DFT results

Calculations on Na3Mg6Al(PO4)6 (space group R-3c) with HSE06, on the structure from r²SCAN yield an ion-clamped dielectric constant from the HSE06 hybrid functional of 2.65.